{"formula": "AgMn4Se8", "sg": "F-43m, No. 216", "xc": "DFT (r2SCAN)", "log moment slope with log volume": 0.67, "hydrostatic bulk modulus [GPa]": 48.7}
{"formula": "LaY3Mg2", "sg": "P4/mmm", "xc": "DFT (r2SCAN)", "log moment slope with log volume": 2.58, "hydrostatic bulk modulus [GPa]": 36.5}
{"formula": "Ba13Ca2", "sg": "P-1, No. 2", "xc": "DFT (r2SCAN)", "log moment slope with log volume": 0.41, "hydrostatic bulk modulus [GPa]": 8.7}
{"formula": "Ti3Nb3Bi2", "sg": "R32", "xc": "DFT (r2SCAN)", "log moment slope with log volume": 2.70, "hydrostatic bulk modulus [GPa]": 137}